Computed values

With r2SCAN+U, we obtain for Ruddlesden-Popper Sr3Cr2O7 (space group I4/mmm) an elastic shear modulus of 81.5 GPa, a Young's modulus of 207 GPa, a Poisson's ratio of 0.27, a volumetric mass density of 5.41 g/cc, an incompressibility K of 149 GPa and a universal anisotropy factor A$_{U}$ of 0.14.
Calculations on tetragonal Hf1 Pt2 Sr1 (space group P4/mmm, no. 123) with PBEsol yield a lowest q = 0 optical phonon frequency ν$_{opt}$ (minus sign if imaginary) of 74.54 1/cm.
With the study of a defect (r2SCAN, against HSE06's band edges), we obtain for the C$_\text{N}$ defect in orthorhombic Ga2 N4 Si1 Zn1 (space group Pmn2$_{1}$, no. 31) a ΔE$_{f}$ of the defect at midgap under optimal growth conditions for its formation of 2.07 eV.
With r2SCAN + SOC, we obtain for electron transport in triclinic B2 Cd2 O5 (space group P-1, no. 2) a Seebeck coefficient at 300 K and a carrier concentration of 1e+18 cm⁻³ of -387 μV/K, a Seebeck coefficient at 300 K and a carrier concentration of 1e+19 cm⁻³ of -198 μV/K and a Seebeck coefficient at 300 K and a carrier concentration of 1e+20 cm⁻³ of -61 μV/K.